Computed values

Crystal & Symmetry & Theory & Result \\
\hline
InRh3 & I4/mmm & r2SCAN & volume of the unit cell 120.5 Å³; number of atoms in the cell 8; volume per atom 15.06 Å³ \\
LaNaO6Zr2 & Cm & SevenNet-0 (machine-learned potential) & unit cell volume 292.3 Å³; number of atoms in the cell 20 \\